First-principles data

[DFT-r2SCAN] CuMn4AlSe8 (space group F-43m) (remark: without LO-TO splitting): highest-frequency Γ mode without LO–TO splitting = 319 cm^-1
[r2SCAN and r2SCAN+rVV10] SrAg2SiSe4 (space group I222) (remark: signs depend on the cell's orientation): electronic contribution to the Pockels coefficient r52 = 0.33 pm/V, electronic contribution to the Pockels coefficient r41 = 0.35 pm/V, electronic contribution to the Pockels coefficient r63 = 0.29 pm/V
[DFT-r2SCAN] Nb3Mn (space group Fm-3m): real part of the dielectric function at 633 nm = -12, imaginary permittivity ε″ at 633 nm = 37
[DFT-PBEsol] antiperovskite Mn3PdN (space group Pm-3m): plasma frequency per spin channel = 1.9 eV, N(EF) per spin = 0.40 per eV per atom, λep in each spin channel = 0.43, electron–phonon transport coupling constant λtr for carriers of either spin = 0.47
[HSE06 + SOC] Th2AlH4 (space group I4/mcm), conduction electrons: Seebeck coefficient at 600 K and a carrier concentration of 1e+18 cm⁻³ = 7 μV K⁻¹, Seebeck coefficient at 600 K and a carrier concentration of 1e+19 cm⁻³ = 7 μV K⁻¹, Seebeck coefficient at 600 K and a carrier concentration of 1e+20 cm⁻³ = 7 μV K⁻¹, Seebeck coefficient at 600 K and a carrier concentration of 1e+21 cm⁻³ = 5 μV K⁻¹
[a learned potential] Si0.95Sc0.05O1.364N0.407 glass: mass density = 2.532 g/cm³, number density of atoms = 74.844 atoms/nm³, ⟨CN_cation⟩ = 4.059
[DFT-r2SCAN] ScAgIn (space group P-6m2): colour parameter L* = 77, CIELAB a* = 3, b* value = 11, chroma C* = 11
[r2SCAN+rVV10] BaCoP (space group P4/nmm): d ln μ/d ln V of the magnetic moment μ = 0.80, B = 31.9 GPa